Simulation summary

| crystal | space group | theory | reflectivity for light of wavelength 450 nm [%] | reflectivity for light of wavelength 550 nm [%] | reflectivity for light of wavelength 633 nm [%] | reflectivity for light of wavelength 650 nm [%] |
|---|---|---|---|---|---|---|
| Sr2RhPt3Bi4 | P-4m2 | r²SCAN+rVV10 | 38 | 46 | 49 | 50 |
| Ba3Ga2Si2 | Immm | r2SCAN | 45 | 39 | 42 | 42 |
| Y2Ni5Cu5 | No. 47 | r2SCAN | 59 | 59 | 59 | 60 |
| Fe5Co3 | No. 123 | r2SCAN | 53 | 52 | 54 | 54 |
| HoRhSn | No. 189 | r2SCAN | 47 | 48 | 45 | 45 |
| HfZrGe2Sb2 | No. 99 | r2SCAN | 52 | 50 | 50 | 49 |
| HfTiCu2Si4 | No. 99 | r2SCAN | 52 | 52 | 56 | 57 |
| SrAu4Sn12 | Im-3 | r2SCAN | 65 | 68 | 68 | 68 |
| Ba2MgZnBi4 | No. 119 | r²SCAN+rVV10 | 46 | 36 | 30 | 29 |
| Hf3TcRu2 | No. 123 | r2SCAN | 49 | 49 | 52 | 52 |
| Sr2AuGa7 | P4mm | r2SCAN | 58 | 58 | 61 | 60 |
| SrPd4SnAs2 | No. 123 | r2SCAN | 39 | 50 | 59 | 58 |
| Rh6IrCu | C2/m | r2SCAN | 76 | 80 | 82 | 82 |
| AgTeSe2 | No. 123 | r²SCAN+rVV10 | 82 | 88 | 88 | 88 |
| La4IrTe2Se | No. 10 | r²SCAN+rVV10 | 36 | 29 | 24 | 24 |
| ScCrRu4Ga2 | No. 123 | r2SCAN | 58 | 56 | 59 | 59 |